Simulation summary

compound; symmetry; case; theory; remark; result
NiSiSe₃; C2/m; 600 K; r2SCAN+rVV10; -; "median phonon mean free path for heat conduction 17 nm; median phonon group velocity (heat-carrying modes) 2.4 km/s; median lifetime of heat-carrying phonons 6.1 ps"
Sn₃SrS₄; Pm; -; r2SCAN+rVV10; -; formation enthalpy -0.98 eV atom⁻¹
CdZn₂PbSe₂Te₂; Cm; -; r²SCAN; doubtful: this method may have relaxed the cell to another structure than the given one; lowest zone-center optical phonon frequency (negative if imaginary) 25.42 cm-1
Zn₃AuCa₂; Fmmm; -; r²SCAN; -; "Zn–Zn nearest-neighbor distance 2.53 Å; minimum gold–zinc bond distance d_min 2.60 Å; minimum calcium–gold bond distance d_min 3.17 Å"